1. alpha-AgI$_3$O$_8$, V$_\text{O}$ defect, equilibrated with the material's decomposition phases, lattice site 4c (0.08, 0.25, 0.41): r2SCAN with HSE06 band edges (remark: further charges may be stable) defect formation energy with E$_F$ halfway between the VBM and CBM 1.55 eV